First-principles data

Calculations on Al<sub>Ti</sub> in Ag<sub>2</sub>O<sub>9</sub>Ti<sub>4</sub> (C2/m, no. 12) (site 4i at 0.3 0 0.61) with HSE06 hybrid DFT (remark: further charges may be stable) yield a trap level E<sub>t</sub> − E<sub>v</sub> (−1/0) of 0.50 eV and a trap depth E<sub>c</sub> − E<sub>t</sub> (−1/0) of 2.67 eV.
Calculations on Nb<sub>5</sub>S<sub>8</sub> (C2/m, no. 12) with r²SCAN+rVV10 yield a logarithmic volume derivative of the magnetic moment of 2.65 and a bulk modulus B of 63.9 GPa.
Calculations on SSc<sub>4</sub>Te<sub>5</sub> (C2/m, no. 12) with r²SCAN+rVV10 yield a one-dimensional rms displacement of Sc atoms at 0 K of 0.051 Å, a one-dimensional rms displacement of Te atoms at 0 K of 0.040 Å and a one-dimensional rms displacement of S atoms at 0 K of 0.053 Å.
With GGA-PBEsol, we obtain for GaNi<sub>2</sub>Ti<sub>3</sub> (P4/mmm, no. 123) a softest optical mode frequency at q = 0 (negative if unstable) of 93.09 cm-1.
Calculations on C2H6Se6 (P21/c) (-1.5% uniaxial strain along [010]) with r²SCAN+D3(BJ)+SOC yield a conduction-band effective mass of 1.39 m₀.
Calculations on C18H24N10O12Zn (P-1) with r²SCAN+rVV10 yield an EFG tensor eigenvalue V<sub>zz</sub> for Zn of -2.94 ×10²¹ V/m², an asymmetry parameter of the electric field gradient at Zn of 0.31, a modulus of the zinc nuclear quadrupole coupling e²Qq/h of 8.67 MHz and a highest-frequency Zn NQR line of 2.55 MHz.
Calculations on Se<sub>As</sub> in Al<sub>3</sub>As<sub>2</sub>CuSe<sub>2</sub> (P-4m2, no. 115) with r²SCAN with HSE06 band edges (remark: further charges may be stable) yield a trap level E<sub>t</sub> − E<sub>v</sub> (−1/+1) of 1.94 eV and a trap depth E<sub>c</sub> − E<sub>t</sub> (−1/+1) of 0.09 eV.
With r²SCAN + SOC, we obtain for conduction electrons in Ba<sub>2</sub>OP<sub>2</sub>Zn<sub>2</sub> (C2/m, no. 12) a thermoelectric power (TEP) at 900 K with doping of 1e+18 per cubic centimetre of -528 μV K⁻¹, a thermoelectric power (TEP) at 900 K with doping of 1e+19 per cubic centimetre of -334 μV K⁻¹ and a thermoelectric power (TEP) at 900 K with doping of 1e+20 per cubic centimetre of -155 μV K⁻¹.
Calculations on N on O's site in Mg2GeO4 (Fd-3m) with r²SCAN with HSE06 band edges yield a zero-phonon line for hole capture in charge state -1 of 3.14 eV, a lattice relaxation energy for hole capture by the -1 charge state of 1.11 eV, an average phonon energy ⟨ħω⟩ for hole trapping at a defect of charge -1 of 66 meV, a lower bound to the Huang-Rhys S factor for hole capture at a centre in charge state -1 of 16.8, a classical hole capture barrier from the configuration coordinate diagram (initial charge -1) of 0.92 eV and a free-to-bound emission peak (radiative hole capture, initial q = -1) of 2.03 eV.
Calculations on a (0001) slab of rhombohedral Lu<sub>6</sub>MoO<sub>12</sub> with r2SCAN meta-GGA yield an E<sub>surf</sub> of 0.9 J/m^2.
With r2SCAN meta-GGA, we obtain for Co<sub>3</sub>Ir<sub>4</sub>Ni<sub>2</sub> (C2/m, no. 12) a ΔH<sub>f</sub> of 0.1 eV atom⁻¹.
Calculations on AuCuIn<sub>2</sub>O<sub>4</sub> (P-6m2, no. 187) with LAK yield a volume per atom of 15 Å³ per atom.
With r²SCAN+rVV10, we obtain for Ba<sub>8</sub>PPd<sub>3</sub> (R-3m, no. 166) an EFG tensor eigenvalue V<sub>zz</sub> for P of 0.88 ×10²¹ V/m² and an asymmetry parameter of the electric field gradient at P of 0.00.
Calculations on Zr on Lu's site in Lu2O3 (Ia-3) (site 8a at 0 0 0) with r²SCAN with HSE06 band edges (remark: further charges may be stable) yield a zero-phonon line for hole capture in charge state 0 of 4.38 eV, a lattice relaxation energy for hole capture by the 0 charge state of 0.97 eV, an average phonon energy ⟨ħω⟩ for hole trapping at a defect of charge 0 of 63 meV, a lower bound to the Huang-Rhys S factor for hole capture at a centre in charge state 0 of 15.3, a classical hole capture barrier from the configuration coordinate diagram (initial charge 0) of 2.99 eV and a free-to-bound emission peak (radiative hole capture, initial q = 0) of 3.41 eV.
Calculations on P63/mmc Sr(10-10) on Fm-3m SrS(100) with r²SCAN+rVV10 (remark: this method failed a lab check: work of separation) yield a separation work of 0.514 J/m^2.
With r²SCAN+U, we obtain for a (01-1) slab of FeKNaO<sub>10</sub>Si<sub>4</sub> (P-1, no. 2) (top layer O, then Fe) a calculated surface gap of 2.19 eV.
With r2SCAN meta-GGA, we obtain for F<sub>6</sub>Li<sub>2</sub>Pb (P-31m, no. 162) (remark: doubtful) a harmonic mean of the directional hole effective masses of 5.561 m₀.
With r²SCAN+rVV10, we obtain for CuInTe<sub>2</sub> (R3m, no. 160) a spectral reflectance R(λ) at 450 nm of 35 %, a spectral reflectance R(λ) at 550 nm of 32 %, a spectral reflectance R(λ) at 633 nm of 31 % and a spectral reflectance R(λ) at 650 nm of 31 %.
Calculations on Ba2GaGe3 (Fmmm) with r2SCAN meta-GGA yield a L* of 70, a CIE a* of -8, a CIELAB b* of 0.00 and a colour coordinate C* (CIELAB) of 8.
Calculations on Fm-3m ScAs(100) on Pm-3m TbZn(100) with r²SCAN+rVV10 yield a separation work of 1.94 J/m^2, a shortest interfacial contact distance of 2.79 Å and a work function of ScAs minus that of TbZn of 1.19 eV.
Calculations on Au<sub>3</sub>GaPd<sub>6</sub> (P2<sub>1</sub>/m, no. 11) with r2SCAN meta-GGA yield an ω<sub>p</sub> of 4.14 eV, a v<sub>F</sub>,rms of 4.25 ×10⁵ m/s, a resistivity–mean free path product (ρλ) of 14.6 ×10⁻¹⁶ Ω m², an ω<sub>p</sub>,min of 3.86 eV, a plasma frequency along the direction where it is highest of 4.46 eV and a resistivity × MFP along the best axis of 13.2 ×10⁻¹⁶ Ω m².
With HSE06 hybrid DFT, we obtain for a (101)-cut slab of LaSc<sub>5</sub>Zn<sub>4</sub> (about 10 Å thick (on the ordered crystal's own axes), with Mg for the outermost Sc) a near-Fermi-level density of states (DOS, window half-width ≈ 0.2 eV) of 0.625 states/eV per atom.
With r²SCAN+rVV10 shifted to the HSE06 gap, we obtain for AuCl<sub>4</sub>Tl<sub>5</sub> (I4/m, no. 87) a photovoltaic efficiency limit of a 0.5 μm film from direct optical transitions of 27.7 %.
Calculations on Cr<sub>Mg</sub> in trirutile MgO<sub>6</sub>Ta<sub>2</sub> (in the growth that favours it most) with r²SCAN with HSE06 band edges yield a formation energy at the VBM for charge state +4 of -6.26 eV, a formation energy at the VBM for charge state +3 of -5.80 eV, a formation energy at the VBM for charge state +2 of -4.92 eV, a formation energy at the VBM for charge state +1 of -3.67 eV and a formation energy at the VBM for charge state 0 of 0.28 eV.